Simulation summary

With r²SCAN+rVV10, we obtain for CaAgBi (Pnma, #62) a modulus of elasticity in shear of 25 GPa and a Young's modulus E of 64.7 GPa.
With PBE+D3(BJ), we obtain for an atomically thin sheet of ordered Hf0.5Zr0.5S2 (C2/m, #12) (1-layer) a cleavage energy Ecl of 0.40 J/m^2.
With r²SCAN+rVV10, we obtain for Pb2SnGeTe4 (R-3m) a mass density of 7.35 g/cm³ and an E_coh of 3.27 eV atom⁻¹.
With HSE06, we obtain for BaF2 (barium difluoride) (P-62m, #189) a formation enthalpy of -4.00 eV atom⁻¹. Measurements on BaF2 (Fm-3m) find a formation enthalpy of -4.146 eV/atom (298 K).
Calculations on LuMgF5 (C2/c, #15) with r2SCAN (remark: without LO-TO splitting) yield a top zone-centre optical mode of 583 cm⁻¹.
With r2SCAN, we obtain for HfZrAlN3 (I4mm) a DOS within ~0.2 eV of EF of 0.184 states/eV per atom, an isotropically averaged Drude plasma energy of 5.359 eV, an ab-plane unscreened plasma frequency of 6.455 eV, a bare c-axis plasma frequency ωp,c of 1.675 eV, a bulk resistivity × MFP, directional mean of 14.28 10⁻¹⁶ Ω m² and an in-plane ρλ product of 10.03 10⁻¹⁶ Ω m².
Calculations on K2UO4 (potassium monouranate) (Pbam, #55) (temperature: 300) with r2SCAN yield a four-phonon scattering fraction for heat-carrying modes at 300 K from the Boltzmann transport equation with r2SCAN of 10 % and a phonon MFP at 50% of cumulative κL at 300 K from the Boltzmann transport equation with r2SCAN of 17.2 nm.
Calculations on Cs9Ni8O17 (C2/m, #12) with r2SCAN (remark: the magnetic order is undecided) yield a site magnetic moment (max.) of 0.92 Bohr magnetons, a saturation magnetic polarisation Js of 0.02 T and a magnetic energy difference ΔE = E_other − EFM (lowest-energy other order) of -1 meV per magnetic atom.